Al2Ga3Mg [#65]
functional: r2SCAN meta-GGA
mean Mg Bader volume: 6.1 Å3
mean Ga Bader volume: 21.9 Å3
mean Al Bader volume: 15.8 Å3